Calculated properties

antiperovskite Mn3PdN [Pm-3m] / SevenNet-0 (machine-learned potential) (remark: not the ground state) / volume of the conventional unit cell: 61.18 Å³ / number of formula units Z: 1
Ba5SrLa2Sn8 [I4/mmm] / PET-MAD-S 1.6 (machine-learned potential) / volume of the conventional unit cell: 1142 Å³ / number of atoms in the cell: 32
tetragonal ZrNbGa intermetallic [P4/nmm] / DFT (r2SCAN) / volume of the conventional unit cell: 113.4 Å³ / number of formula units Z: 2
monoclinic Hf₈C₃N₄ [C2/m] / DFT (r2SCAN) / volume of the conventional unit cell: 382.2 Å³ / number of formula units Z: 2